EuIrCu (space group Imma, No. 74) by r2SCAN => formation energy from the elements -0.4 eV/atom
Pb3EuS4 (space group Cmmm, No. 65) by r²SCAN+rVV10 => formation energy from the elements -1.1 eV/atom
rhodium dihydride (space group R-3m, No. 166) by r2SCAN => formation energy from the elements 0.0 eV/atom
Th2Re5Si5 (space group Amm2, No. 38) by r2SCAN => formation energy from the elements -0.5 eV/atom
EuRh3C (space group Pm-3m) by r2SCAN => formation energy from the elements -0.3 eV/atom
MgBeF4 (space group Cmcm, No. 63) by PBE0 => formation energy from the elements -3.5 eV/atom
ordered Sc0.5In0.5N (space group P2/m, No. 10) by WC (remark: doubtful: it includes the strain energy of another functional's geometry) => formation energy from the elements -0.9 eV/atom
Rb4Ba5W7O28 (space group P-4) by r2SCAN => formation energy from the elements -2.7 eV/atom
TaW2Mo (space group F-43m, No. 216) by PET-OMAD-S (machine-learned potential) => formation energy from the elements -0.1 eV/atom
CuHg2GaTe4 (space group I-42m) by r2SCAN => formation energy from the elements -0.3 eV/atom
Ba5O4Te (space group Immm) by r2SCAN => formation energy from the elements -2.6 eV/atom
Zr2SiN (space group P63/mmc, No. 194) by PBEsol => formation energy from the elements -1.3 eV/atom
Cd3FeO5 (space group P1, No. 1) by r²SCAN+U => formation energy from the elements -1.2 eV/atom
RbCaAs (space group Pnma) by r²SCAN+rVV10 => formation energy from the elements -1.0 eV/atom
PbBi2CuO5 (space group P-1, No. 2) by r2SCAN => formation energy from the elements -1.1 eV/atom
LiCrS2 (space group R-3m, No. 166) by r2SCAN => formation energy from the elements -1.3 eV/atom